Calculated properties

Compound	Symmetry	Case	Method	Result
MgMoF₆	C2/m, no. 12	isolated sheet, 1 layer	r²SCAN+D3(BJ)	E_form -3.01 eV atom⁻¹
PdAuIn4	P4/mmm	(101) surface, 14.9 Å film	vdW-DF3-opt2	E_vac − EF 4.26 eV